First-principles data

[DFT-r2SCAN] CaCuO₂ (P2₁/c, #14): conventional cell volume (16 atoms) = 190.9 Å³
[DFT-r2SCAN] YF3 (P-3m1): conventional cell volume = 58.21 Å³, number of atoms in the cell = 4
[PET-OMat-S (machine-learned potential)] IrNi₅Pt₄ (P4/mmm, #123): conventional cell volume = 131.8 Å³, number of formula units Z = 1, volume per atom = 13.18 Å³
[DFT-HSE06] GeOs₂Ti (Fm3̄m, #225): conventional cell volume = 223.0 Å³, number of formula units Z = 4